{"compound": "La3GdY4Bi4", "space_group": "C2/m", "method": "HSE06", "volume of the unit cell (24 atoms) [Å³]": 736.1}
{"compound": "Hg5Se4Te", "space_group": "I-4m2", "method": "Stillinger-Weber (force field)", "volume of the unit cell (20 atoms) [Å³]": 584.0}
{"compound": "Sr3ZnAl4O10", "space_group": "Pca21", "method": "r²SCAN", "volume of the unit cell [Å³]": 994.3, "number of formula units Z": 4}
{"compound": "HfTiIr6", "space_group": "Fm-3m", "method": "r²SCAN", "volume of the unit cell (32 atoms) [Å³]": 475.2}
{"compound": "Li4Mg3ZnAs4", "space_group": "P-43m", "method": "PET-MAD-S 1.6 (machine-learned potential)", "volume of the unit cell (12 atoms) [Å³]": 226.7, "volume per atom [Å³]": 18.89}
{"compound": "Pb2MgSe3", "space_group": "Immm", "method": "SCAN+rVV10", "volume of the unit cell [Å³]": 313.9, "number of formula units Z": 2}
{"compound": "monoclinic AgAuO2", "space_group": "P2_1/c", "method": "r²SCAN", "volume of the unit cell [Å³]": 115.7, "number of formula units Z": 2}
{"compound": "chalcopyrite AgAlS2", "space_group": "I-42d", "method": "BEEF-vdW", "volume of the unit cell (16 atoms) [Å³]": 353.3, "volume per atom [Å³]": 22.08}